DFT results

| crystal | symmetry | functional | reflectance (450 nm) [%] | reflectance (550 nm) [%] | reflectance (633 nm) [%] | reflectance (650 nm) [%] |
|---|---|---|---|---|---|---|
| ZrTeSe | C2/m | r2SCAN+rVV10 | 24 | 42 | 49 | 49 |